{"compound": "BeCu2Se4Sn", "space_group": "I-4, No. 82", "method": "r2SCAN", "r2SCAN high-frequency relative permittivity": 10.27}
{"compound": "wurtzite-derived N3SbZn2", "method": "r2SCAN", "r2SCAN high-frequency relative permittivity": 7.39}
{"compound": "Cd4MgO5", "space_group": "I-4, No. 82", "method": "r2SCAN", "r2SCAN high-frequency relative permittivity": 5.23}
{"compound": "ZnTiNb2O8", "space_group": "P2", "method": "r2SCAN", "r2SCAN high-frequency relative permittivity": 5.79}
{"compound": "cuprite Cu2O", "experiment": "electronic permittivity = 6.46", "method": "r2SCAN", "r2SCAN high-frequency relative permittivity": 8.42}
{"compound": "As16S17", "space_group": "P1", "method": "r2SCAN", "r2SCAN high-frequency relative permittivity": 5.57}